DFT results

Task: estimate the r2SCAN result for VCrPt$_2$ in P4/mmm.
Answer: hull distance 35 meV per atom, cohesive energy (E$_{coh}$) 5.42 eV per atom, N(E$_F$) 0.70 per eV per atom, bare electronic specific heat coefficient γ 6.60 mJ/(mol K²), D$_{calc}$ 14.33 g/cc and SOC-corrected formation energy -0.535 eV per atom